When a vacancy of Si next to interstitial H in Si2N2O (Cmc21) is calculated with HSE06 (remark: v_Si–H_i(-3) may not be converged; shallow levels aren't counted), the most negative thermodynamically stable charge state is -3 e.
When TaPtCu4 (F-43m) is calculated with HSE06, the lowest zone-center optical phonon frequency (negative if imaginary) is 94.57 1/cm.
We ran r2SCAN+U and HSE06 on Mn2Mo3O8 (P6_3mc) and found that its highest thickness-shear piezoelectric coupling K² is 0.8 %, its maximum effective transverse piezoelectric coefficient e_31,f is 0.24 C/m² and its energy-harvesting figure of merit FOM_max is 0.4 GPa.
When Zr on Si's site next to a vacancy of Si in alpha-quartz SiO2 (P3221) is calculated with HSE06 (remark: Zr_Si–v_Si(-4) can rearrange into a lower defect; Zr_Si–v_Si(-4) has rearranged away from the named sites; Zr_Si–v_Si(-4) may not be converged; Zr_Si–v_Si can rearrange into a lower defect; v_Si(-4) may not be converged), the pair binding energy (positive if bound) for Zr_{Si}[0] + V_{Si}[4-] ⇌ (Zr_{Si}-V_{Si})[4-] is 1.46 eV.
We ran r2SCAN+U on Ca3Cr2(SeO3)6 (R-3c) and found that its shortest Se–O bond length is 1.66 Å, its shortest Cr–O bond length is 1.98 Å and its shortest Ca–O bond length is 2.43 Å.
We ran HSE06 on Rb4KMg3F12 (Im-3m) and found that its calculated energy gap for one spin direction is 9.41 eV.
When BaPdAg2 (Cmcm) is calculated with r²SCAN, the calculated bandgap energy is 0.00 eV.
We ran r2SCAN+rVV10 on C12H12BrP (C2/m) and found that its m*_DOS (electrons) is 3.0 m₀, its effective density of states for electrons at T = 300 K is 1.3e+20 per cm³, its E_CB2 − E_CB1 is 0.01 eV, its hole mass is 2.5 m₀, its hole density-of-states effective mass is 6.9 m₀ and its N_V (300 K) is 4.5e+20 per cm³.
We ran r²SCAN on PrOs2B2 (Fddd) and found that its Pr 5d projected DOS at the Fermi level (states/eV per Pr atom) is 0.22, its Os 5d projected DOS at the Fermi level (states/eV per Os atom) is 0.59 and its B 2p projected DOS at the Fermi level (states/eV per B atom) is 0.12.
When MgCdSn2As4 (I-4) is calculated with PET-OMat-S (machine-learned potential), the enthalpy of formation is -0.21 eV atom⁻¹.
We ran r2SCAN+rVV10 on potassium thioarsenite (P2_13) and found that its mean Bader charge on potassium atoms is 0.81 e, its mean Bader charge on arsenic atoms is 0.74 e and its mean Bader charge on sulfur atoms is -1.06 e.
When Sc5Cu2Ga5 (C2/m) is calculated with r²SCAN, the V_zz at the Cu nucleus is -1.20 ×10²¹ V/m², the η of the EFG at Cu is 0.25, the unsigned quadrupole coupling constant (QCC) of Cu is 6.38 MHz and the maximum copper nuclear quadrupole resonance (NQR) frequency is 3.22 MHz.
When RbTlTiO3 (Cmcm) is calculated with r2SCAN with spin–orbit coupling, the valence-band spin splitting is 0.00 meV, the spin-splitting parameter α of the valence band is 0.00 eV Å, the magnitude of the conduction-band spin splitting is 0.00 meV and the conduction band spin splitting parameter α_c is 0.00 eV Å.
We ran r²SCAN on the (110) surface of TiP2S6 (Fdd2) (ending in P over half a plane of S, 3 S and P) and found that its outward displacement of the outermost P atoms relative to the slab centre is 0.42 Å.
We ran a dielectric-dependent hybrid with spin–orbit coupling on the KNbO3/LaScO3 heterojunction, (001) orientation, at the in-plane lattice constant of KTaO3 and found that its valence band offset (first layer relative to the second layer) is 0.0604 eV, its calculated band gap of the first layer is 2.90 eV and its calculated band gap of the second layer is 6.20 eV.
When Zr2AgZn16 (R3m) is calculated with r²SCAN, the V_zz at the Ag nucleus is -1.69 ×10²¹ V/m² and the η of the EFG at Ag is 0.00.
We ran r²SCAN on Cs3PdH5 (P4/mbm) and found that its modulus of elasticity in shear is 5.6 GPa, its Young's modulus is 14.8 GPa, its transverse contraction ratio is 0.32, its calculated density is 4.05 g/cm^3, its bulk modulus is 13.6 GPa and its A_U is 1.3.
We ran MS-B86bl on In2B3N3P2 (I-4m2) and found that its R(589 nm) is 60.18 %, its n(193 nm) is 1.380 and its extinction coefficient at 193 nm is 1.611.
We ran r²SCAN on westerveldite (iron arsenide) and found that its vibrational contribution to the free energy at 50 K is 37 meV/atom, its vibrational contribution to the free energy at 100 K is 35 meV/atom, its vibrational contribution to the free energy at 200 K is 21 meV/atom, its vibrational contribution to the free energy at 298 K is -3 meV/atom, its vibrational contribution to the free energy at 600 K is -119 meV/atom and its vibrational contribution to the free energy at 1000 K is -332 meV/atom.
We ran r2SCAN+U on Ba2MnTaO6 (C2/c) and found that its energy offset ΔE to the next same-spin valence band is 0.61 eV.
We ran r²SCAN on Sc2CoIr (Fm-3m) and found that its bulk modulus B is 139 GPa.
When Ca8As5Br (I-4) is calculated with r2SCAN+rVV10, the splitting of the top two valence bands is 0.00 eV.
We ran GW (G0W0 from r2SCAN) on La2Zr2O7 (Cmc21) and found that its QP renormalization factor Z_VBM is 0.76 and its quasi-particle pole strength at the conduction band bottom is 0.81.
When NaAg2YCl6 (R3) is calculated with r2SCAN+rVV10, the mean Na Bader volume is 8.9 Å3, the mean Ag Bader volume is 20.1 Å3, the mean Y Bader volume is 13.9 Å3 and the mean Cl Bader volume is 30.5 Å3.
When the (10-11) surface of C40 TaSi2 (P6422) (ending in 2 Si over Si) is calculated with r²SCAN, the WF is 5.17 eV. Measurements on TaSi2 (P6222) find a work function of 4.71 eV (298 K).
We ran r2SCAN+rVV10 on CsCuAm2Se4 (Cmcm) and found that its Cu 3d projected DOS at the Fermi level (states/eV per Cu atom) is 0.30, its Am 6d projected DOS at the Fermi level (states/eV per Am atom) is 0.093, its Am 5f projected DOS at the Fermi level (states/eV per Am atom) is 1.56 and its Se 4p projected DOS at the Fermi level (states/eV per Se atom) is 0.31.
When a chemically disordered alloy of Mg0.25Zn0.75O (P6_3mc) is calculated with r²SCAN, the average nearest-neighbor distance d(Zn–O) is 1.98 Å and the average nearest-neighbor distance d(Mg–O) is 1.97 Å.
We ran r2SCAN with spin–orbit coupling on electrons in PtHg4 (Im-3m) (remark: The undoped crystal's own electrons and holes change the coefficient by 10 μV/K or more up to 10²¹ per cm³ at 300 K, up to 10²¹ at 600 K and up to 10²¹ at 900 K, and the second set's often at heavier doping and lower temperature too. Those values, of which some even have their sign reversed, hang on the overlap, and on giving electrons and holes the same relaxation time. HSE06 gives these bands no gap) and found that its thermoelectric power (TEP) at 300 K with doping of 1e+18 per cubic centimetre is 18 uV/K, its thermoelectric power (TEP) at 300 K with doping of 1e+19 per cubic centimetre is 18 uV/K, its thermoelectric power (TEP) at 300 K with doping of 1e+20 per cubic centimetre is 19 uV/K and its thermoelectric power (TEP) at 300 K with doping of 1e+21 per cubic centimetre is 17 uV/K.
We ran r²SCAN on SrNiSn2 (R-3m) and found that its real part of the dielectric constant at a wavelength of 633 nm is 1.4 and its imaginary part of the relative permittivity at 633 nm is 11.
We ran r²SCAN on MgAlO(PO4) (P21/c) and found that its electron band mass is 0.50 m₀.
When Tl6MnBr8 (Fm-3m) is calculated with r2SCAN+U+rVV10 shifted to the HSE06 gap, the refractive index in the long-wavelength limit is 2.08, the optical permittivity ε_opt is 4.33, the n(589 nm) is 2.18, the constringence is 14, the photon energy at which the direct absorption coefficient reaches 1 μm⁻¹ is 3.11 eV and the calculated absorption onset relative to the band gap is 0.14 eV.
We ran r²SCAN on ScCoNi (Imma) and found that its Sc 3d projected DOS at the Fermi level (states/eV per Sc atom) is 0.41, its Co 3d projected DOS at the Fermi level (states/eV per Co atom) is 0.80 and its Ni 3d projected DOS at the Fermi level (states/eV per Ni atom) is 0.59.